compound & space group & method & result \\
\hline
Ca2NiSi3 & P-62m & DFT-PBEsol & unit cell volume (Z = 3) 341.3 Å³; volume per atom 18.96 Å³ \\
PrLaNi2Ge4 & Immm & DFT-PBE & conventional cell volume 617.3 Å³; number of formula units Z 4 \\
Sc6CrSb2 & P-62m, No. 189 & DFT-r2SCAN & conventional cell volume (9 atoms) 206.7 Å³ \\
Cd2Sb3Br & C2/c, No. 15 & r2SCAN+rVV10 & unit-cell volume 772.6 Å³; number of atoms in the cell 24 \\
Sc4BiS3 & I4/mmm, No. 139 & DFT-PBEsol & cell volume V (16 atoms) 312.8 Å³; volume per atom 19.55 Å³ \\
Y6Mg5Sn & Cmmm, No. 65 & DFT-r2SCAN & unit cell volume (Z = 2) 652.8 Å³ \\
SrAs2O6 & P-31m & r2SCAN+rVV10 & volume of the unit cell (Z = 1) 111.1 Å³ \\
MgSc2Te4 & C2/m, No. 12 & rev-vdW-DF2 & unit-cell volume 400.8 Å³; number of formula units Z 2 \\
Ti2CuAl3 & R-3m, No. 166 & DFT-r2SCAN & conventional cell volume (hexagonal axes, 18 atoms) 272.2 Å³ \\
K3Nb2AsSe11 & Cc, No. 9 & r2SCAN+rVV10 & unit cell volume (68 atoms) 1877 Å³ \\
Nb2MoSe4Te2 & P-6m2, No. 187 & r2SCAN+rVV10 & cell volume V 215.8 Å³; number of formula units Z 1 \\
ScTe2 & Immm, No. 71 & DFT-r2SCAN & unit-cell volume (12 atoms) 329.9 Å³ \\
AgBiCrMoO8 & I-4, No. 82 & rVV10+U & unit cell volume (24 atoms) 321.4 Å³; volume per atom 13.39 Å³ \\
Zr5Al3C & P63/mcm & DFT-r2SCAN & unit cell volume 337.1 Å³; number of formula units Z 2 \\
C20H17F5N2O2 & P1, No. 1 & r2SCAN+rVV10 & volume of the conventional unit cell 426.9 Å³; number of formula units Z 1 \\
Na3LaCl6 & R3, No. 146 & DFT-PBEsol & cell volume (hexagonal axes) 813.1 Å³; number of atoms in the cell 30; volume per atom 27.10 Å³ \\
SrPdGa & P-62m, No. 189 & PET-OMAD-S (machine-learned potential) & unit cell volume 192.1 Å³; number of formula units Z 3 \\
LaRhSn & P-62m, No. 189 & DFT-PBE & cell volume V (9 atoms) 210.0 Å³ \\
AgAuAlGaSe4 & I-4 & DFT-r2SCAN & unit cell volume 392.5 Å³; number of formula units Z 2; volume per atom 24.53 Å³ \\
Pt4Zn3Al & I4/mmm, No. 139 & DFT-PBEsol & unit cell volume (16 atoms) 224.2 Å³ \\
ordered In0.5Al0.5N & P4/mmm, No. 123 & PET-MAD-S 1.6+D3(BJ) (machine-learned potential) & unit cell volume 42.07 Å³; number of atoms in the cell 4 \\
A15 Nb3Rh & - & BLYP & volume of the unit cell (8 atoms) 143.5 Å³; volume per atom 17.93 Å³ \\
Y5AgS4 & C2/m, No. 12 & DFT-r2SCAN & volume of the conventional unit cell 442.1 Å³; number of formula units Z 2 \\
ZnSbAs & P4_12_12, No. 92 & DFT-r2SCAN & cell volume V 652.3 Å³; number of formula units Z 8 \\
BeSiSb2 & P-4m2, No. 115 & r2SCAN+rVV10 & unit cell volume 97.24 Å³; number of atoms in the cell 4; volume per atom 24.31 Å³ \\
Nb4Ni8Zn3Al & Pm-3m, No. 221 & DFT-r2SCAN & conventional cell volume 207.5 Å³; number of formula units Z 1; volume per atom 12.97 Å³ \\
wurtz-stannite Ag2CdSiS4 & - & DFT-r2SCAN & unit cell volume (Z = 2) 356.0 Å³ \\
Be15CoS16 & I-43m, No. 217 & DFT-r2SCAN & unit-cell volume 942.1 Å³; number of formula units Z 2 \\
NaAl2BiO6 & R3 & MACE-MPA-0 (machine-learned potential) & unit cell volume (hexagonal axes) 323.2 Å³; number of formula units Z 3; volume per atom 10.77 Å³ \\
MgZn3Po4 & P-43m & PET-MAD-S 1.6+D3(BJ) (machine-learned potential) & volume of the conventional unit cell 258.1 Å³; number of formula units Z 1 \\
MgCdHg2Te4 & Pm, No. 6 & DFT (LDA) & conventional cell volume 265.4 Å³; number of formula units Z 1 \\
Mn2Fe9Hg3 & P4/mmm, No. 123 & DFT-r2SCAN & cell volume V 205.2 Å³; number of atoms in the cell 14 \\